formula  space group  system  functional  remark  trapping energy [eV]
ZnY2S4  Pnma, #62  electron trapped by its own lattice distortion  DFT (r2SCAN)  no self-trapped carrier was found  0.00
InCdSbTe  R3m, #160  electron trapped by its own lattice distortion  r2SCAN+rVV10  no self-trapped carrier was found  0.00